NaCl(100) deposited on InGaAs2(001) [zincblende (100)] by r2SCAN+rVV10 => work of separation 0.22 J m-2, d_min (film–substrate) 2.61 Å, interface dipole Δ -0.70 eV
LaRh(010) deposited on cubic TaN(100) by r2SCAN+rVV10 => work of separation 1.48 J m-2, d_min (film–substrate) 2.06 Å, work function difference (LaRh minus TaN) -0.381 eV
Ta2N(11-2-1) deposited on SnO2(101) by r2SCAN+rVV10 (remark: this method failed a lab check: work of separation) => work of separation 4.50 J m-2
I41/amd TiO2(112) on Pna21 CdP2(100) by r2SCAN+rVV10 => work of separation 0.602 J m-2, d_min (film–substrate) 2.39 Å, interface dipole Δ 0.632 eV
rhombohedral Al2O3(0001) deposited on NaBiO3(0001) by r2SCAN+rVV10 => work of separation 1.21 J m-2, d_min (film–substrate) 1.91 Å, interface dipole Δ 2.34 eV
Pm-3m ScRh3(111) on P-3m1 PtS2(0001) by r2SCAN+rVV10 (remark: this method failed a lab check: work of separation) => work of separation 2.05 J m-2
PdCoO2(01-12) deposited on Bi(01-12) by r2SCAN+rVV10 => work of separation 0.953 J m-2, d_min (film–substrate) 2.32 Å, work function difference (PdCoO2 minus Bi) 0.946 eV
I4/mmm MoSi2(101) on P63/mmc Hf(0001) by r2SCAN+rVV10 => work of separation 4.36 J m-2, d_min (film–substrate) 2.60 Å, work function difference (MoSi2 minus Hf) 0.551 eV
MoN(10-10) deposited on TaSi2(0001) by r2SCAN+rVV10 => work of separation 3.63 J m-2, d_min (film–substrate) 1.79 Å
YOF(0001) deposited on rhombohedral MoS2(0001) by r2SCAN+rVV10 => work of separation 0.27 J m-2, d_min (film–substrate) 3.00 Å, interface dipole Δ -0.03 eV
P-3m1 MgCl2(0001) on P63/mmc WS2(0001) by r2SCAN+rVV10 => work of separation 0.220 J m-2, d_min (film–substrate) 3.50 Å, interface dipole Δ -0.0329 eV
AgSbF6(110) deposited on Ga2AsP(112) [zincblende (110)] by r2SCAN+rVV10 => work of separation 0.48 J m-2, d_min (film–substrate) 2.12 Å, interface dipole Δ 1.22 eV